DFT results

Cr2B3 in Cmcm; PBEsol+DMFT; γ: 10.560 mJ/(mol K²)
TiSn3S2Se4Te2 in P3m1, in the TiMo3S2Se4Te2 lattice; PBEsol+DMFT; γ: 18.49 mJ/(mol K²)
VPt3 in Pm-3m; PBEsol+DMFT; γ: 41.16 mJ/(mol K²)
Nb2Co in P-3m1, on the lattice of Nb2Ru; PBEsol+DMFT; γ: 26.385 mJ/(mol K²)
LaRu2Ge2(100) surface in I4/mmm, 6.4 Å slab; PBEsol+DMFT; γ: 9.440 mJ/(mol K²)
Co8Li3ZnGe4 in I4/mmm; PBEsol+DMFT; γ: 21.07 mJ/(mol K²)
Ta4MnSi in P4/mcc; PBEsol+DMFT; γ: 19.326 mJ/(mol K²)
WCo(11-20) surface in R-3m, 8.0 Å slab; PBEsol+DMFT; γ: 12.100 mJ/(mol K²)